[r²SCAN] Li5ZnAlSn [R3m]: width of the transparency window above the lowest plasmon = 0.00 eV, spectral width of the hyperbolic region = 0.00 eV, C* = 16, CIE 1976 lightness (L*) = 60, CIE a* = 3, b* color value (+ yellow, − blue) = -15
[PET-OMAD-S (machine-learned potential)] SrCa3Te4 [Pm-3m]: transverse elastic wave velocity in the polycrystal = 2.261 km/s, θD from the mean sound velocity = 233.5 K
[GGA-PBEsol] Ca2 H6 Ir1 [Fm-3m]: ρ = 5.03 g/cm³, electronic density of states at the Fermi level N(EF) = 0.15 per eV per atom
[r²SCAN] Ti1 Zn3 Zr2 [R-3m]: ρ = 6.76 g/cm³, decomposition energy (negative if stable) = 56 meV/atom, cohesion energy = 3.66 eV/atom, electronic density of states at the Fermi level N(EF) = 0.51 per eV per atom
[r2SCAN+rVV10] Au1 P1 Rb2 [Cmcm]: cell volume per atom = 30 Å^3/atom
[PET-OMAD-S+D3(BJ) (machine-learned potential)] InTeI [P21/c], sheet, 1 layer: cleavage energy Ecl = 0.4 J/m^2
[r²SCAN] As1 Sb3 Zr5 [P63/mcm]: calculated band gap Eg = 0.0 eV
[PET-OMAD-S (machine-learned potential)] Ga3AlP4 [P-4m2]: elastic stiffness constant C44 = 57.19 GPa, Poisson's ratio (Voigt–Reuss–Hill average) = 0.266, Vickers hardness (empirical model) = 6.647 GPa, longitudinal wave speed cL in a polycrystal = 6.108 km/s, transverse elastic wave velocity in the polycrystal = 3.449 km/s, θD from the mean sound velocity = 419.4 K
[r²SCAN] CaNi3In2 [P6/mmm]: E_form = -0.2 eV/atom
[r2SCAN+U] Ag1 F8 W1 [P21]: largest local moment = 0.46 μB, magnetic polarization J = 0.00 T, min(E_non-FM) − EFM = -67 meV per magnetic atom
[r²SCAN] Mg1 S4 Sn1 Sr1 [I-4]: m*_DOS,e = 0.56 m₀, electron effective mass in the lightest direction = 0.59 m₀, heaviest principal electron mass = 0.59 m₀, energy separation to the next conduction band at the CBM = 1.35 eV, valence-band DOS effective mass = 1.25 m₀, hole effective mass in the lightest direction = 1.02 m₀
[HSE] In1 Rb1 S6 Si2 [I4/mcm]: calculated band gap Eg = 4.0 eV
[GGA-PBEsol] body-centered cubic niobium metal: a-axis length = 3.274 Å, ρ = 8.791 g/cm³, ⟨dNN⟩ = 2.836 Å, average bond length from Nb to its 8 closest atoms = 2.836 Å [experiment: a = 3.29 Å (bcc, 298 K), density = 8.57 g/cm³ (at STP)]
[PET-OMAD-S (machine-learned potential)] B4 magnesia, (11-20) slab, film thickness 5.0 Å: surface energy γ = 1.5 J/m^2 [experiment: MgO (Fm-3m): mean surface energy = 1 J/m² (298 K)]
[r²SCAN] Au1 In1 Pd1 Sn1 [P3m1] (remark: without LO-TO splitting): highest phonon wavenumber at q = 0 (without LO–TO splitting) = 181 cm^-1
[r2SCAN+U] Be2 Co1 Mn1 O4 [Pc]: net magnetic moment μ = 0.0 μB per atom
[r²SCAN] Cr2 O6 Sr1 U1 [Pmn21]: E_form = -2.9 eV/atom
[GGA-PBEsol] Al1 B1 Ga2 N4 [P-42m], (001) in-plane biaxial strain of +1.5%: elastic stiffness constant C33 = 300.1 GPa, elastic stiffness constant C44 = 184.7 GPa, strain-induced change in total energy = 4.261 meV/atom, avg. in-plane stress (+ = tension) = 4.978 GPa, Poisson's ratio (Voigt–Reuss–Hill average) = 0.234, longitudinal wave speed cL in a polycrystal = 8.916 km/s
[r2SCAN+D4] HIO [Pnma]: calculated Eg^dir = 1.09 eV
[r²SCAN] Li2PtSi [F-43m]: cell volume per atom = 13 Å^3/atom
[r2SCAN, from the optical spectrum] BaCd [Pm-3m]: Drude plasma frequency = 4.60 eV
[r2SCAN+rVV10] Ba1 P2 Pt2 Sr1 [P-3m1]: ρ = 8.22 g/cm³, decomposition energy (negative if stable) = 51 meV/atom, cohesion energy = 5.12 eV/atom, electronic density of states at the Fermi level N(EF) = 0.60 per eV per atom
[GW (G₀W₀@PBE)] lithium carbodiimide [I4/mmm], under +1.8% shear between [100] and [001] (remark: doubtful: the step to a band edge, which was taken from another method's bands, may not hold here): calculated lowest direct band-gap energy E_dir = 5.914 eV
[r2SCAN+D4] Cl4 Cu1 Sb1 [I41/a]: cell volume per atom = 22 Å^3/atom
[r²SCAN] As1 Mg1 Rb1 [P4/nmm]: net magnetic moment μ = 0.0 μB per atom
[GGA-PBE] Ge1 O8 Si1 Sn2 [Cmm2], Bi_{Sn} (site 2 of 2), substituted fraction x = 1/4: substitutional energy = 2.9 eV
[r²SCAN] HfNb3N4 [P-6m2]: lowest optical-branch frequency at the BZ center (negative for an imaginary mode) = 94.10 cm^-1
[r²SCAN] Ca1 H1 Si1 [Cmcm]: ρ = 2.27 g/cm³, decomposition energy (negative if stable) = 72 meV/atom, cohesion energy = 3.51 eV/atom, electronic density of states at the Fermi level N(EF) = 0.22 per eV per atom
[r²SCAN] UPdAs [P63/mmc]: magnetic polarization J = 0.55 T, absolute value of the spin polarization at EF = 95 %
[r²SCAN] Ni1 Sn4 Sr1 [Cmcm]: √⟨v_F²⟩ = 6.45 10⁵ m/s, plasma frequency anisotropy ωp,max/ωp,min = 1.09
[HSE06@PBE] cubic perovskite cesium cadmium fluoride [Pm-3m], (001) in-plane biaxial strain of +1%: calculated lowest direct band-gap energy E_dir = 6.526 eV
[GGA-PBE] Ga1 H1 Si1 Sr1 [P3m1]: E_form = -0.4 eV/atom